- Li<sub>2</sub>Ru<sub>2</sub>B<sub>3</sub> in I4/mmm: DFT-r2SCAN volume of the unit cell 177.4 Å³, number of atoms in the cell 14